Calculated properties

We ran PBEsol + spin-orbit coupling on Rh2Sb (space group Pnma, orthorhombic) and found that its ωp (E ∥ a) is 2.1 eV, its Drude plasma frequency along b is 2.3 eV and its plasma energy along the c axis is 2.9 eV.

When Ba2Ge3In (space group Cm, monoclinic) is calculated with r²SCAN, the DOS at EF is 0.43 per eV per atom.